Li5AuO4 [C2/m] by r2SCAN -> ν_NQR(⁷Li) 0.216 MHz, ⁷Li quadrupolar coupling constant 0.431 MHz